TiIrRhSn in #119 was studied in r2SCAN+SOC, where its cell volume (Z = 2) equals 124.9 Å³.

Na2NpTeO7 in #40 was studied in r²SCAN, where its cell volume equals 585.6 Å³, its number of formula units Z equals 4 and its volume per atom equals 13.31 Å³.

Mn5Se8 in F-43m was studied in r²SCAN, where its cell volume equals 1162 Å³, its number of atoms in the cell equals 52 and its volume per atom equals 22.34 Å³.

Within r²SCAN, MgLaAlO4 in #39 is found to have a cell volume of 367.7 Å³ and a number of formula units Z of 4.

Within GGA-PBE, Mg2CuZnO4 in #38 is found to have a cell volume of 203.5 Å³ and a number of formula units Z of 2.

Within r²SCAN, Ca7H12Br2 in P-6 is found to have a cell volume of 286.2 Å³ and a number of atoms in the cell of 21.

Pb2ZrSnO6 in R3m was studied in SevenNet-0 (machine-learned potential), where its cell volume (hexagonal axes, 30 atoms) equals 441.6 Å³.

Within PBE+U, MnCr2As2O10 in #70 is found to have a cell volume (120 atoms) of 1424 Å³.

ZrGeO4 in C2/m was studied in r²SCAN, where its cell volume (24 atoms) equals 312.1 Å³.

Within PET-MAD-S 1.6 (machine-learned potential), LuPdCuSn in #216 is found to have a cell volume of 285.9 Å³ and a number of atoms in the cell of 16.

CsMo3O8 in #164 was studied in r2SCAN+U, where its cell volume (Z = 1) equals 237.7 Å³.

Within r²SCAN, TlAuO2 in #166 is found to have a cell volume (hexagonal axes) of 196.0 Å³ and a number of atoms in the cell of 12.

PdAsS in #198 was studied in r²SCAN, where its cell volume equals 215.2 Å³ and its number of formula units Z equals 4.

Within r2SCAN+SOC, LaAg2Sn2 in #139 is found to have a cell volume (10 atoms) of 246.6 Å³ and a volume per atom of 24.66 Å³.

Within SCAN+rVV10, wurtzite ZnO is found to have a cell volume of 47.02 Å³, a number of atoms in the cell of 4 and a volume per atom of 11.76 Å³.

Within r2SCAN+U+rVV10, post-perovskite Mn2O3 in Cmcm is found to have a cell volume of 188.4 Å³ and a number of formula units Z of 4.